Simulation summary

rev-vdW-DF2 gives HfZrPtSe6 [P3m1] (+1% biaxial strain in the (0001) plane) an energy relative to the unstrained cell of 2.198 meV/atom and a mean in-plane stress, positive in tension of 1.430 GPa.
r2SCAN+rVV10 with HSE06 band edges predicts that interstitial Se in Mg2TeSe [Cm] (in the growth that favours it most) has a formation energy with Fermi level at valence band top (charge 0) of 2.19 eV, a formation energy with Fermi level at valence band top (charge -1) of 4.41 eV and a formation energy with Fermi level at valence band top (charge -2) of 6.73 eV.
r2SCAN and r2SCAN+rVV10 gives CdSe [R3m] an electronic permittivity of 6.41, an ionic permittivity of 3.26, a refractive index of 2.53, a birefringence of 0.009, a reflectance below the gap of 0.188 and an electronic polarisability of 8.72 Å³ per formula unit. In the lab, CdSe (P63mc) shows an electronic permittivity of 5.8 (from reflectivity near 600 cm-1, infrared reflection), a refractive index of 2.6 (300 K, near band gap, long-wavelength side) and a size of the birefringence of 0.019 (single crystal, positive (ne > no)).
r²SCAN gives CuMgPdO$_4$ [Imma] an energy above hull of 41 meV/atom, a cohesive energy of 4.27 eV/atom and a density of 5.55 g/cm³.
r²SCAN predicts that the 189Os Mössbauer spectrum of Tm$_5$Os$_4$Ge$_{10}$ [P4/mbm] has an isomer shift against a source of ¹⁸⁹Ir (Os) of 0.18 mm/s.
r²SCAN gives YRhSi [P2$_1$/c] a volume of 18.5 Å³/atom.
r2SCAN+U predicts that the (001) surface plane of CuNi$_4$O$_5$ [I4/m] has a surface energy of 0.99 J/m2.
r²SCAN predicts that Ca3Cu4Sn4 [Immm] has an electrons per atom (filled shells, Cu 3d) of 9.8, a band centre from the Fermi level (filled shells, Cu 3d) of -2.88 eV, an electrons per atom (filled shells, Sn 5s) of 1.6, a band centre from the Fermi level (filled shells, Sn 5s) of -7.32 eV, an electrons per atom (filled shells, Sn 5p) of 3.6 and a band centre from the Fermi level (filled shells, Sn 5p) of -2.19 eV.